First-principles data

formula	space group	method	result
Ag2 Co2 Cu1	No. 160	DFT (PBEsol)	volume of the conventional unit cell (hexagonal axes, Z = 3) 199.3 Å³
Ga3 Ge1 Ni4	No. 146	r2SCAN meta-GGA	volume of the conventional unit cell (hexagonal axes, 24 atoms) 294.7 Å³; volume per atom 12.28 Å³
Se1 Sn3 Zr5	No. 193	r2SCAN meta-GGA	volume of the conventional unit cell 389.7 Å³; number of atoms in the cell 18
Pt2 Ti2 Zn1	No. 127	r2SCAN meta-GGA	volume of the conventional unit cell (Z = 2) 161.8 Å³
Ag1 Au1 Cu4 Y6	No. 139	r2SCAN+SOC	volume of the conventional unit cell 518.5 Å³; number of atoms in the cell 24
Sc3Ir2	P-3m1	r2SCAN meta-GGA	volume of the conventional unit cell 97.45 Å³; number of formula units Z 1; volume per atom 19.49 Å³
Cd1 Cu2 Sn1 Te4	No. 39	DFT (PBEsol)	volume of the conventional unit cell (32 atoms) 946.0 Å³
Ga5P4As	R3m	DFT (PBE)	volume of the conventional unit cell (hexagonal axes) 654.9 Å³; number of formula units Z 3
C13H15N3O2S	P-1	r2SCAN+rVV10	volume of the conventional unit cell (Z = 2) 631.0 Å³
hexagonal NbB2	-	rSCAN	volume of the conventional unit cell 27.61 Å³; number of atoms in the cell 3
Ba2 O7 Sr2	No. 51	r2SCAN+rVV10	volume of the conventional unit cell (22 atoms) 347.8 Å³
zinc-blende GeC	-	DFT (PBEsol)	volume of the conventional unit cell (8 atoms) 95.05 Å³